DFT results

Mg5Pd2 (space group Ibam, #72) / r²SCAN / interband contribution to ε2 at 3 eV: 5.0 / interband contribution to ε2 at 5 eV: 2.5